{"formula": "AuGaS2", "sg": "I-42d", "xc": "HSE", "theoretical band-gap energy [eV]": 0.9}
{"formula": "YSc2Al3", "sg": "P4/mmm, tetragonal", "xc": "r²SCAN", "electronic density of states at the Fermi level N(EF) [per eV per atom]": 0.38}
{"formula": "BaMgAg", "sg": "P-62m, hexagonal", "xc": "r²SCAN", "unscreened free-electron (Drude) plasma energy [eV]": 3.00, "lowest principal unscreened plasma frequency [eV]": 2.63, "lowest plasmon energy [eV]": 8.62, "−ε1/ε2 at 633 nm": 0.81, "percentage of solar radiation absorbed by an opaque slab [%]": 35, "fraction of daylight transmitted by a 10-nm-thick film [%]": 42}
{"formula": "Ni8Ge2As", "sg": "C2/m, monoclinic", "xc": "r²SCAN", "V/N [Å³/atom]": 12}
{"formula": "V3Sb(PO4)6", "sg": "P1, triclinic", "xc": "r²SCAN", "stiffness coefficient c24 [GPa]": 5.6, "stiffness coefficient c25 [GPa]": -5.8, "stiffness coefficient c26 [GPa]": 3.9, "stiffness coefficient c34 [GPa]": 0.8, "stiffness coefficient c35 [GPa]": -4.4, "stiffness coefficient c36 [GPa]": 0.8}
{"formula": "BaDyCuTe3", "sg": "Cmcm, orthorhombic", "xc": "r2SCAN+rVV10", "remark": "4f levels left out", "theoretical band-gap energy [eV]": 0.7}
{"formula": "La6SnTe7", "sg": "P21, monoclinic", "xc": "r2SCAN+rVV10", "mass density [g/cc]": 6.78, "energy relative to competing phases [meV atom⁻¹]": -13, "cohesive energy of the solid [eV per atom]": 5.09}
{"formula": "Sc2CoCuC", "sg": "P4/mmm", "xc": "r²SCAN", "N_3d(EF) of Sc in states/(eV·Sc atom)": 0.32, "N_3d(EF) of Co in states/(eV·Co atom)": 0.34, "N_3d(EF) of Cu in states/(eV·Cu atom)": 0.052, "N_2p(EF) of C in states/(eV·C atom)": 0.070}
{"formula": "ScAl3 (100)/Hf2Si (001)", "xc": "r2SCAN+rVV10", "ideal work of separation [J m-2]": 3.98, "closest atomic contact across the interface [angstrom]": 2.84, "contact potential difference Φ(ScAl3) − Φ(Hf2Si) [eV]": 0.142}
{"formula": "beta-AgGaO2", "case": "negative charge carriers (e⁻)", "xc": "HSE06+SOC", "Seebeck coefficient (1e+18 cm⁻³ doping, 900 K) [uV/K]": -476, "Seebeck coefficient (1e+19 cm⁻³ doping, 900 K) [uV/K]": -282, "Seebeck coefficient (1e+20 cm⁻³ doping, 900 K) [uV/K]": -114}
{"formula": "NbVC", "sg": "Pnma", "xc": "r²SCAN", "heat of formation [eV per atom]": -0.6}
{"formula": "C6H10N2O4", "sg": "Ibam, orthorhombic", "xc": "DFT-LDA", "theoretical band-gap energy [eV]": 1.4}
{"formula": "K2C2N8·2H2O", "sg": "P21/c", "xc": "HSE", "theoretical minimum direct energy gap [eV]": 5.63}
{"formula": "CsSb(AsO4)2", "sg": "P-3", "xc": "r²SCAN", "principal EFG component Vzz at the Cs site [×10²¹ V/m²]": 7.87, "EFG asymmetry parameter η at the Cs site": 0.00, "magnitude of CQ(Cs) [MHz]": 0.653, "highest NQR transition frequency for Cs [MHz]": 0.140, "principal EFG component Vzz at the Sb site [×10²¹ V/m²]": -0.93, "EFG asymmetry parameter η at the Sb site": 0.00}
{"formula": "K2Mg2Te3", "sg": "Cmme, orthorhombic", "xc": "HSE", "theoretical minimum direct energy gap [eV]": 2.97}
{"formula": "C11H13N3O9Zn", "sg": "P-1, triclinic", "xc": "r2SCAN+rVV10", "Zn–O nearest-neighbor distance [angstrom]": 1.97}
{"formula": "Rb4YAc3Se8", "sg": "R-3m, rhombohedral", "xc": "r2SCAN+rVV10", "convex hull distance ΔE_hull [meV atom⁻¹]": 16, "cohesive energy of the solid [eV per atom]": 4.61, "mass density [g/cc]": 5.25, "energy of formation including the spin-orbit interaction [eV per atom]": -2.062}
{"formula": "LaScSn", "sg": "I4/mmm", "xc": "r²SCAN", "per-atom electron population of the occupied Sn(5s) states": 1.4, "tin 5s band centre (filled states only, Fermi level at zero) [eV]": -7.25, "per-atom electron population of the occupied Sn(5p) states": 3.2, "tin 5p band centre (filled states only, Fermi level at zero) [eV]": -1.87}
{"formula": "La4RuTe3", "sg": "P2/c, monoclinic", "xc": "r2SCAN+rVV10", "intraband plasma frequency [eV]": 0.87, "root mean square (RMS) electron velocity on the Fermi surface [×10⁵ m/s]": 2.00, "figure of merit ρ0λ [×10⁻¹⁶ Ω m²]": 141, "minimum plasma energy ħω_p [eV]": 0.66, "largest principal plasma frequency [eV]": 1.17, "resistivity–mean free path product along the best axis [×10⁻¹⁶ Ω m²]": 81.6}
{"formula": "GdInI6", "sg": "C2, monoclinic", "xc": "r2SCAN+rVV10 shifted to the HSE06 gap", "589 nm index of refraction with vibration direction nearly normal to (001)": 2.33, "refractive index for 589 nm light polarised at an angle of 5° to the a-axis": 2.42, "index of refraction for b-polarized light (589 nm)": 2.42}
{"formula": "C6H8Br2Cl4N4Pd", "sg": "C2/c", "xc": "r2SCAN+rVV10", "convex hull distance ΔE_hull [meV atom⁻¹]": 184, "cohesive energy of the solid [eV per atom]": 4.14, "mass density [g/cc]": 2.43}
{"formula": "RuCu2Zn8", "sg": "C2/m, monoclinic", "xc": "r²SCAN", "slope of ln(magnetic moment) vs. ln(volume)": 1.64, "bulk modulus (K) [GPa]": 126}
{"formula": "Hf3RhPd2Al3", "sg": "P-62m", "xc": "r²SCAN", "bulk modulus [GPa]": 157}
{"formula": "PaVO5", "sg": "C2/c, monoclinic", "xc": "r2SCAN+rVV10", "V/N [Å³/atom]": 16}